We ran HSE06 hybrid DFT on the (001) surface of tetragonal Sr₂Fe₂OSe₂F₂ [I4/mmm, no. 139] (outermost layer a half-occupied layer of Se, subsurface Sr, from the bulk band edges) and found that its surface IP is 6.67 eV.

When the (100) surface of monoclinic RbVO₂(SeO₄)·3H₂O [P2₁, no. 4] (outermost layer O (out of OSe), subsurface H (out of OH), O (out of OH), O, Se (out of OSe) and H, from the bulk band edges) is calculated with HSE06 hybrid DFT, the surface IP is 8.68 eV.

We ran r2SCAN+U on the (101̄4) surface of rhombohedral CoSn(BO₃)₂ [R3̄, no. 148] (outermost layer 2 O, subsurface CoSnB₂O₂, from the bulk band edges) and found that its surface IP is 7.39 eV.

When the (010) surface of orthorhombic thallium(III) fluoride [Pnma, no. 62] (outermost layer F, subsurface TlF, from the bulk band edges) is calculated with r2SCAN meta-GGA, the surface IP is 10.10 eV.

We ran r2SCAN+rVV10 on the (001) surface of monoclinic LaCuTe₂ [P2/m, no. 10] and found that its surface IP is 5.30 eV.

When the (11-20) surface of MgZn2P2 [P-3m1] (9.8 Å film) is calculated with HSE06 hybrid DFT, the surface IP is 4.95 eV.

We ran r2SCAN+rVV10 on the (01-15) surface of Pb4TeF6 [R-3m] and found that its surface IP is 4.92 eV.

We ran HSE06 hybrid DFT on the (111̄) surface of monoclinic SrY₂RhO₆ [P2₁/c, no. 14] (outermost layer O, subsurface Y₂O and O, from the bulk band edges) and found that its surface IP is 4.12 eV.

We ran r2SCAN meta-GGA on the (110) surface of YBi(AsO4)2 [I-4m2] (ending in 2 O over BiAs, from the bulk band edges) and found that its surface IP is 7.77 eV.

We ran r2SCAN meta-GGA on the (100) surface of tetragonal tristrontium silicate [I4/mcm, no. 140] (outermost layer Sr, subsurface 2 O, from the bulk band edges) (remark: The ionisation energy lies outside the usual range, so it may be wrong) and found that its surface IP is 1.75 eV.

When an ultrathin sheet of monoclinic Hf₃TiS₄Se₄ [Cm, no. 8] (1 layer) is calculated with rev-vdW-DF2, the surface IP is 5.82 eV.

When the (001) surface of triclinic C₁₈H₃₂MnN₂O₈P₂ [P1̄, no. 2] (outermost layer H, subsurface CH₄, C₃H₂ (out of C₃H₃), 2 H (out of H₂N), PO (out of HPO) and O, from the bulk band edges) is calculated with r2SCAN+rVV10, the surface IP is 4.70 eV.

We ran r2SCAN meta-GGA on the (210) surface of orthorhombic Sr₂BN₂F [Pnma, no. 62] and found that its surface IP is 3.80 eV.

When the (102) surface of tetragonal MgZn₃S₄ [I4̄2m, no. 121] (outermost layer MgZn₃S₄, subsurface MgZn₃S₄, from the bulk band edges) is calculated with r2SCAN meta-GGA, the surface IP is 6.45 eV.

When the (101̄1) surface of trigonal BaMgNiF₆ [P3̄1c, no. 163] (outermost layer F, subsurface F and Mg, from the bulk band edges) is calculated with HSE06 hybrid DFT, the surface IP is 8.04 eV.

We ran HSE06 hybrid DFT on the (110) surface of thortveitite-type indium germanate [C2/m, no. 12] (outermost layer 2 O, subsurface In, from the bulk band edges) and found that its surface IP is 8.81 eV.

When the (1-11) surface of SnW3(PO4)6 [P1] (ending in 2 O over O, from the bulk band edges) is calculated with r2SCAN+U, the surface IP is 7.17 eV.

We ran HSE06 hybrid DFT on the (110) surface of AgPF6 [Fm-3m] (ending in 2 F over AgPF2, from the bulk band edges) and found that its surface IP is 8.90 eV.

When the (112̄0) surface of rhombohedral Ge₈Te₇Se [R3m, no. 160] (outermost layer Ge, subsurface Ge₂Te₄, from the bulk band edges) is calculated with r2SCAN+rVV10, the surface IP is 4.68 eV.

When the (111) surface of Ca2PaN3 [Cmcm] is calculated with r2SCAN meta-GGA, the surface IP is 3.11 eV.

When the (110) surface of tetragonal indium sulfide [I4₁/amd, no. 141] (outermost layer a half-occupied layer of In₃S₆, subsurface In, from the bulk band edges) is calculated with r2SCAN meta-GGA, the surface IP is 6.59 eV.

When the (110) surface of orthorhombic MoReS₂Te₂ [Imm2, no. 44] (10.0 Å film) is calculated with vdW-DF-cx, the surface IP is 4.66 eV.

When the (110) surface of orthorhombic strontium tungstate [Cmc2₁, no. 36] (11.2 Å film) is calculated with HISS (remark: doubtful: the cells may differ in a second way, such as a distortion that only some of them made, so their differences needn't come from the stated change), the surface IP is 7.75 eV.

We ran r2SCAN+rVV10 on the (100) surface of tetragonal protactinium tetrachloride [I4₁/amd, no. 141] (outermost layer Cl, subsurface PaCl₂, from the bulk band edges) and found that its surface IP is 6.33 eV.

When the (001) surface of monoclinic NaGaP [C2/m, no. 12] is calculated with r2SCAN+rVV10, the surface IP is 2.07 eV.

When a neutral Br-site vacancy in a sheet of YHBrI (36-atom cell) is calculated with HISS (remark: doubtful), the IP is 4.55 eV.

When the (011̄2) surface of rhombohedral HgCd₂O₃ [R3̄m, no. 166] (outermost layer Cd, subsurface O, from the bulk band edges) is calculated with r2SCAN meta-GGA, the surface IP is 4.91 eV.

When the (10-10) surface of Bi2Si3O9 [P63/m] (ending in 2 O over Bi2O2, Si, O, Si, O and 2 O, from the bulk band edges) is calculated with HSE06 hybrid DFT, the surface IP is 8.37 eV.

We ran DFT (PBEsol) on a neutral Se antisite on the Pt site in a sheet of HfSnPtSe₆ (36-atom cell) and found that its IP is 5.79 eV.

We ran r2SCAN meta-GGA on the (101) surface of chalcopyrite MgSnP₂ (outermost layer a half-occupied layer of P, subsurface Mg, P and Sn, from the bulk band edges) and found that its surface IP is 4.95 eV.

We ran r2SCAN meta-GGA on the (010) surface of ZnBeTe2 [Pna21] and found that its surface IP is 5.45 eV.

When the (010) surface of triclinic K₃NS₂O₆·H₂O [P1̄, no. 2] (outermost layer OH, subsurface O, from the bulk band edges) is calculated with r2SCAN meta-GGA, the surface IP is 5.89 eV.